Calculated properties

monoclinic MoBi<sub>23</sub>As<sub>8</sub>Se<sub>24</sub> (space group Cm, no. 8) was studied in r²SCAN+rVV10, where its volume of the unit cell equals 3267 Å³ and its number of formula units Z equals 2.

tetragonal Au<sub>3</sub>Hf (space group I4/mmm, no. 139) was studied in HSE, where its unit-cell volume (8 atoms) equals 144.7 Å³.

Within r²SCAN, tetragonal ordered CeNi<sub>2</sub>Ge<sub>0.5</sub>Si<sub>1.5</sub> (space group P-4m2, no. 115) is found to have a volume of the conventional unit cell of 155.0 Å³, a number of atoms in the cell of 10 and a volume per atom of 15.50 Å³.

Within r²SCAN, tetragonal Ti<sub>2</sub>Ba<sub>3</sub>O<sub>6</sub> (space group I4/mmm, no. 139) is found to have a volume of the unit cell (22 atoms) of 345.6 Å³.

Within PET-MAD-S 1.6 (machine-learned potential), rhombohedral SnLiS<sub>2</sub> (space group R-3m, no. 166) is found to have a volume of the unit cell (hexagonal axes, 12 atoms) of 233.6 Å³ and a volume per atom of 19.47 Å³.

wurtzite beryllium telluride (space group P6<sub>3</sub>mc, no. 186) was studied in r²SCAN, where its cell volume (4 atoms) equals 90.92 Å³ and its volume per atom equals 22.73 Å³.

Within r²SCAN, TaSiSb (space group P4/nmm) is found to have a cell volume V of 109.2 Å³ and a number of atoms in the cell of 6.

Within r²SCAN+rVV10, 10H-silicon carbide (space group P3m1, no. 156) is found to have a cell volume of 206.2 Å³ and a number of atoms in the cell of 20.

GaAl3N3As (space group Cm) was studied in GGA-PBEsol, where its unit cell volume equals 213.5 Å³ and its number of atoms in the cell equals 16.

Within HSE06+D3, monoclinic WSn<sub>2</sub>PbSe<sub>5</sub> (space group Pc, no. 7) is found to have a cell volume V of 861.8 Å³, a number of formula units Z of 4 and a volume per atom of 23.94 Å³.

Within r²SCAN, Ba3MgZn8 (space group P3m1) is found to have a unit cell volume of 282.7 Å³ and a number of atoms in the cell of 12.

rhombohedral barium hexafluorosilicate (space group R-3, no. 148) was studied in r²SCAN, where its unit cell volume (hexagonal axes) equals 324.6 Å³, its number of atoms in the cell equals 24 and its volume per atom equals 13.52 Å³.

Within r²SCAN+rVV10, orthorhombic InNaK<sub>2</sub>As<sub>2</sub> (space group Ibam, no. 72) is found to have a volume of the unit cell (24 atoms) of 688.8 Å³.

Within r²SCAN, trigonal Nb<sub>4</sub>Zr<sub>5</sub>In<sub>5</sub>N<sub>6</sub> (space group P3m1, no. 156) is found to have a volume of the conventional unit cell of 312.0 Å³ and a number of formula units Z of 1.

Within GGA-PBEsol, hexagonal WRuCN (space group P6<sub>3</sub>mc, no. 186) is found to have a conventional cell volume of 82.06 Å³, a number of atoms in the cell of 8 and a volume per atom of 10.26 Å³.

Within GGA-PBE, cubic IrSc<sub>2</sub>Li (space group Fm-3m, no. 225) is found to have a unit cell volume (Z = 4) of 279.8 Å³ and a volume per atom of 17.49 Å³.

orthorhombic Sn<sub>2</sub>VHfO<sub>8</sub> (space group Immm, no. 71) was studied in HSE, where its volume of the unit cell equals 278.2 Å³, its number of formula units Z equals 2 and its volume per atom equals 11.59 Å³.

Within DFT-LDA, BN (space group F-43m) is found to have a cell volume of 46.00 Å³, a number of atoms in the cell of 8 and a volume per atom of 5.751 Å³.

monoclinic VHfO<sub>4</sub> (space group Pc, no. 7) was studied in PET-OMat-S (machine-learned potential), where its cell volume (Z = 2) equals 130.9 Å³ and its volume per atom equals 10.91 Å³.

tetragonal PbCoZrLi (space group P4<sub>2</sub>/mmc, no. 131) was studied in r²SCAN+rVV10, where its cell volume equals 131.1 Å³ and its number of formula units Z equals 2.

tetragonal PdPt<sub>4</sub>Ru (space group P4/mmm, no. 123) was studied in r²SCAN, where its cell volume V (Z = 1) equals 89.36 Å³.

Within SevenNet-l3i5 (machine-learned potential), monoclinic Sn<sub>6</sub>Ru<sub>5</sub>Mn (space group C2/m, no. 12) is found to have a unit-cell volume of 474.5 Å³ and a number of formula units Z of 2.

trigonal Cr<sub>4</sub>Mo<sub>3</sub>V<sub>2</sub> (space group P-3m1, no. 164) was studied in r²SCAN, where its volume of the unit cell equals 118.8 Å³ and its number of atoms in the cell equals 9.

LaBa2NbO6 (space group Amm2) was studied in SevenNet-0+D3(BJ) (machine-learned potential), where its unit cell volume equals 355.5 Å³, its number of atoms in the cell equals 20 and its volume per atom equals 17.78 Å³.

monoclinic Ga<sub>4</sub>InPt (space group P2<sub>1</sub>/m, no. 11) was studied in r²SCAN, where its unit-cell volume (12 atoms) equals 221.6 Å³ and its volume per atom equals 18.47 Å³.

K4Nb2S11 (space group Pca21) was studied in HSE, where its unit cell volume (68 atoms) equals 1853 Å³.

Within r²SCAN, orthorhombic germanium dioxide (space group Pnma, no. 62) is found to have a conventional cell volume of 145.2 Å³ and a number of atoms in the cell of 12.

hafnium tin telluride (HfSnTe4) (space group I-4) was studied in PET-OMAD-S (machine-learned potential), where its volume of the conventional unit cell equals 429.0 Å³ and its number of formula units Z equals 2.

Within r²SCAN+rVV10, Ag2HgSiSe3S (space group Pmn21) is found to have a unit cell volume (Z = 2) of 389.9 Å³ and a volume per atom of 24.37 Å³.

orthorhombic YMnO<sub>5</sub>B (space group P2<sub>1</sub>2<sub>1</sub>2<sub>1</sub>, no. 19) was studied in r²SCAN+U, where its cell volume (Z = 4) equals 334.7 Å³.

tetragonal HfGeSi<sub>2</sub>O<sub>8</sub> (space group I-4m2, no. 119) was studied in r²SCAN, where its conventional cell volume (Z = 2) equals 241.5 Å³.

Within r²SCAN, rhombohedral In<sub>5</sub>As<sub>4</sub>Sb (space group R3m, no. 160) is found to have a cell volume V (hexagonal axes) of 894.6 Å³ and a number of formula units Z of 3.